Q: What does PBEsol give for BaNbCN (P4/nmm)?
A: The cell volume (Z = 2) is 136.6 Å³.

Q: What does PBE give for potassium hexafluorogallate (K3GaF6) (Fm-3m)?
A: The volume of the conventional unit cell is 697.6 Å³ and the number of atoms in the cell is 40.

Task: estimate the PBEsol result for the barium aluminum indium oxide Ba6AlIn3O12 (Amm2).
Answer: conventional cell volume 721.8 Å³, number of formula units Z 2 and volume per atom 16.40 Å³

Task: estimate the r2SCAN result for the tungsten rhenium nitride WRe2N (P-6m2).
Answer: unit cell volume 50.28 Å³, number of atoms in the cell 4 and volume per atom 12.57 Å³